Computed values

Cu₄TiSe₄ [#121] by r2SCAN -> Kurtz–Perry effective second-harmonic generation coefficient dKP 96.5 pm/V, maximum second-order NLO coefficient d for co-polarized fundamental and SH waves 132 pm/V, nonlinear optical Miller delta δM 0.142 pm/V
Hf₂Ti₃N₄ [#164] by r2SCAN -> volume 11.5 Å³ per atom
Mg₅Pd₃Zn [#193] by r2SCAN -> average Bader charge of Mg 1.54 e, average Bader charge of Pd -2.37 e, average Bader charge of Zn -0.58 e
Ag6Zn [R-3m] by r2SCAN -> 4d-projected local density of states at the Fermi level per eV per silver atom 0.039, 3d-projected local density of states at the Fermi level per eV per zinc atom 0.004
LiMg₂GaS₄ [#121] by PBEsol -> minimum optical phonon frequency ω_min at the Γ point (imaginary modes negative) 114.4 cm⁻¹, ε∞ (isotropic average) 4.506, zero-frequency electronic refractive index (directional average) 2.123, optical birefringence (extraordinary minus ordinary) 0.035
GdErH₂Br₄ [#187] by r²SCAN+rVV10 -> energy separation to the next valence band of the same spin 0.28 eV
Zr2TaBi [P4/mmm] by r2SCAN -> volume 21.9 Å³ per atom
NiBiIn₄ [#123] by HSE12s+SOC -> computed band gap Eg 0.00 eV
Li4UO5 [I4/m], holes by HSE06 + SOC -> thermopower at 300 K for a doping level of 1e+18 cm⁻³ 656 μV K⁻¹, thermopower at 300 K for a doping level of 1e+19 cm⁻³ 459 μV K⁻¹, thermopower at 300 K for a doping level of 1e+20 cm⁻³ 274 μV K⁻¹, thermopower at 300 K for a doping level of 1e+21 cm⁻³ 139 μV K⁻¹
Pca21 ZrO2(110) on C2/m SrBi2O4(100) by r²SCAN+rVV10 -> work of interfacial separation 0.767 J/m², shortest nearest-neighbour distance across the interface 2.16 angstrom, interface dipole 1.29 eV
ScRu₆P₄ [#187] by r2SCAN -> electric field gradient Vzz at Sc -1.28 ×10²¹ V/m², asymmetry parameter of the electric field gradient at Sc 0.00, magnitude of e²qQ/h at the Sc site 6.80 MHz, highest nuclear quadrupole resonance frequency of scandium 1.46 MHz
BaP₅ [#11] by r²SCAN+rVV10 -> average interband ε₂ between 800 and 2500 nm 3.1
PdAg₂ [#139] by r2SCAN -> dNN(Pd–Ag) 2.81 angstrom
Fr₂SeI₄ [#139] by HSE06 -> computed band gap Eg 2.41 eV
Ba₂In₂Sn₇ [#12] by r2SCAN -> n(Sn 5s) per atom summed over filled states 1.5, centre of gravity of the occupied Sn 5s states with respect to the Fermi energy -6.97 eV, n(Sn 5p) per atom summed over filled states 2.7, centre of gravity of the occupied Sn 5p states with respect to the Fermi energy -2.51 eV
Tl6RuO6 [R-3] by r2SCAN -> computed insulating-spin bandgap 0.92 eV